formula & space group & functional & dimensionless Fröhlich coupling strength for electrons & polaronic binding energy of a conduction electron [meV] & polaron mass for electrons [mₑ] & mean LO phonon frequency ω$_{LO}$ [meV] \\
\hline
PdNdKO$_3$ & #12 & r²SCAN & 2.36 & 113 & 1.4 & 46 \\